Computed values

Formula; Space group; Functional; Remark; Net moment per formula unit [μB]
Co1 Mn1 Y2; Amm2, No. 38; DFT (r2SCAN); -; 0.00
Co3 P1 Rh1; Pm-3m, No. 221; DFT (r2SCAN); another spin order may be lower; 5.83
Al1 F6 Li2 Na1; P4_2/n, No. 86; DFT (r2SCAN); -; 0.00
LaCoAs3; C2/m; DFT-PBEsol; another spin order may be lower; 0.51